Simulation summary

Task: estimate the DFT (r2SCAN) result for amorphous Ni81P19 (remark: a learned potential made the glass).
Answer: dens. 8.24 g/cc